According to HSEsol, FeNiPt₂ (space group Imm2, #44) (remark: another spin order may be lower) has a net magnetic moment of 5.03 μB/formula unit.

At the r²SCAN level, Li5Ta5W3O24 (space group R3) shows a net magnetic moment of 0.00 μB/formula unit.

According to GGA-PBE, Na₃NpO₄ (space group Fmmm, #69) has a net magnetic moment of 2.0 μB/formula unit.

At the r2SCAN+rVV10 level, HgO₆V₂ (space group C2/m, #12) shows a net magnetic moment of 0.00 μB/formula unit.

According to r²SCAN, MgMoO₆Ti (space group P312, #149) has a net magnetic moment of 0.00 μB/formula unit.

According to r²SCAN, B₄TcV₃ (space group Pmm2, #25) has a net magnetic moment of 0.00 μB/formula unit.

At the GGA-PBEsol level, AsSU (space group P4/nmm, #129) shows a net magnetic moment of 2.22 μB/formula unit.

At the r²SCAN level, F₃HgK (space group R3m, #160) shows a net magnetic moment of 0.00 μB/formula unit.

According to r²SCAN, F₆Li₂RbSc (space group R3m, #160) has a net magnetic moment of 0.00 μB/formula unit.

At the r²SCAN level, CuMoO₄ (space group Cmcm, #63) shows a net magnetic moment of 0.00 μB/formula unit.

According to GGA-PBE, LiMnN (space group F4̄3m, #216) has a net magnetic moment of 0.00 μB/formula unit.

According to r²SCAN, AuCl₄PdRb (space group P2₁/m, #11) has a net magnetic moment of 0.00 μB/formula unit.

According to r²SCAN, CaO₄Sr₃ (space group Pm3̄m, #221) has a net magnetic moment of 0.00 μB/formula unit.

According to B3LYP, CsO₂Tl (space group R3̄m, #166) has a net magnetic moment of 0.00 μB/formula unit.

According to r²SCAN, BLiO₁₂Si₅ (space group Cc, #9) has a net magnetic moment of 0.00 μB/formula unit.

According to r²SCAN, Ba₈CaNb₄O₂₄SrTi₂ (space group R3̄m, #166) has a net magnetic moment of 0.00 μB/formula unit.